Computed values

| Crystal | Space group | System | experiment | Method | Intrinsic resistivity at 300 K [μΩ-cm] |
|---|---|---|---|---|---|
| Au | - | - | resistivity 2.35 μΩ cm (bulk) | PBEsol + spin-orbit coupling | 2.9 |
| Zr4C3 | C2/m, no. 12 | - | ZrC0.75 (alloy, Fm-3m): resistivity 130.2 μΩ cm (polycrystal, 298 K, pressed and sintered) | r²SCAN | 30.0 |
| Hf2V2CN2 | Imm2, no. 44 | - | - | r²SCAN | 86.7 |
| rutile IrO2 | - | under uniaxial strain of +2% in the [110] direction, other dimensions fixed | unstrained IrO2 (rutile, P42/mnm): resistivity 49 μΩ cm (300 K) | GGA-PBEsol | 8.8 |
| NiCuAl2 | R3m | - | - | GGA-PBEsol | 8.7 |
| Li8Pb3 | R-3m, no. 166 | - | - | PBEsol + spin-orbit coupling | 27.0 |
| CaIrAl3 | I4mm, no. 107 | - | - | GGA-PBEsol | 22.7 |
| TiPd2Al3 | P4/mmm, no. 123 | - | - | r²SCAN | 17.8 |